r2SCAN meta-GGA predicts that RbIn2TlSe4 (P-6m2) has a unit cell volume (Z = 1) of 224.4 Å³.
rVV10 gives I3BrCl4 (Pm) a unit cell volume (Z = 1) of 283.9 Å³ and a volume per atom of 35.49 Å³.
r2SCAN+rVV10 predicts that LiCdTeI (R3m) has a unit cell volume (hexagonal axes, Z = 3) of 405.8 Å³ and a volume per atom of 33.82 Å³.
DFT (PBE) predicts that Ac4Pd5Bi (R-3m) has a unit cell volume (hexagonal axes, 30 atoms) of 799.5 Å³.